ZnInSiN3 (Cc) / PET-OMAD-S (machine-learned potential) / unit cell volume 283.4 Å³ / number of formula units Z 4 / volume per atom 11.81 Å³
Ag3Cs2FrSb2 (R-3m, no. 166) / PET-MAD-S 1.6 (machine-learned potential) / unit cell volume (hexagonal axes) 910.2 Å³ / number of formula units Z 3
SrI2 (Fm-3m) / r2SCAN meta-GGA / unit cell volume 519.6 Å³ / number of atoms in the cell 12
Cu2BaBP (I4mm, no. 107) / vdW-DF / unit cell volume (Z = 2) 188.4 Å³ / volume per atom 18.84 Å³
Na2RuNbO6 (C2/m) / r²SCAN+rVV10 / unit cell volume (20 atoms) 225.0 Å³
RuW (P4/mmm, no. 123) / DFT (PBEsol) / unit cell volume 29.08 Å³ / number of atoms in the cell 2
VTiB2C (R3m, no. 160) / r2SCAN meta-GGA / unit cell volume (hexagonal axes, Z = 6) 260.4 Å³
AlGa2AsSb2 (P3m1, no. 156) / SevenNet-l3i5 (machine-learned potential) / unit cell volume 167.0 Å³ / number of atoms in the cell 6
MgCdS2 (P-6m2, no. 187) / rev-vdW-DF2 / unit cell volume 213.0 Å³ / number of formula units Z 2
Rh4As4Se3S (Cm, no. 8) / r2SCAN meta-GGA / unit cell volume 430.3 Å³ / number of formula units Z 2 / volume per atom 17.93 Å³
K2SrTa2O7 (I4/mmm) / r²SCAN+SOC / unit cell volume (24 atoms) 344.4 Å³
AlRb3F6 (C2/m, no. 12) / r2SCAN meta-GGA / unit cell volume (Z = 2) 346.8 Å³